First-principles data

VRh (Cmmm) was studied in SevenNet-l3i5 (machine-learned potential), where its unit cell volume equals 110.0 Å³ and its number of atoms in the cell equals 8.